Calculations on Nb3Ru6AlAg2 (Immm) with HSE03 yield a unit cell volume of 358.5 Å³ and a number of formula units Z of 2.

Calculations on CuIrHf (Cmcm) with r²SCAN+D3(BJ)-ATM yield a unit cell volume (Z = 4) of 191.4 Å³.

Calculations on NH₄I (Imm2) with DFT-PBEsol yield a unit cell volume of 191.5 Å³ and a number of atoms in the cell of 12.

Calculations on RbTaO₆Se (Aem2) with DFT (r2SCAN) yield a unit cell volume (36 atoms) of 610.2 Å³.

With r²SCAN+rVV10, we obtain for In₂NaRbTe₄ (P4/mcc) a unit cell volume of 531.4 Å³ and a number of atoms in the cell of 16.

Calculations on GaMn₂Re (Fm3̄m) with MACE-MPA-0 (machine-learned potential) yield a unit cell volume (Z = 4) of 209.7 Å³.

With r²SCAN+rVV10, we obtain for Ca₉ZnAs₆O₂₆ (P1) a unit cell volume (Z = 1) of 551.5 Å³.

With WC, we obtain for Al₂GaScN₄ (P3m1) a unit cell volume (8 atoms) of 93.83 Å³.

With DFT (LDA), we obtain for Ni₃Mg₂Si Laves phase a unit cell volume (hexagonal axes, 18 atoms) of 225.0 Å³.

With EAM (force field), we obtain for Cu5Al (P-62m) a unit cell volume (Z = 1) of 75.96 Å³.

Calculations on CuPt-type GaAs₀.₅Sb₀.₅ with PBE+D3(BJ) yield a unit cell volume (hexagonal axes) of 310.1 Å³, a number of atoms in the cell of 12 and a volume per atom of 25.85 Å³.

With DFT (r2SCAN), we obtain for MoLaO₄F (C2/m) a unit cell volume of 521.1 Å³, a number of formula units Z of 4 and a volume per atom of 18.61 Å³.

Calculations on AlGaP2 (P-4m2) with CHGNet 0.3.0 (machine-learned potential) yield a unit cell volume of 83.62 Å³ and a number of formula units Z of 1.

With DFT (r2SCAN), we obtain for Ir₂Ca₂Ge (C2/m) a unit cell volume of 210.0 Å³ and a number of formula units Z of 2.

With DFT (r2SCAN), we obtain for Pb(N3)Br (Pnma) a unit cell volume of 381.6 Å³ and a number of atoms in the cell of 20.

Calculations on AuCu3-type Pd₃Lu with B3LYP yield a unit cell volume of 70.40 Å³ and a number of atoms in the cell of 4.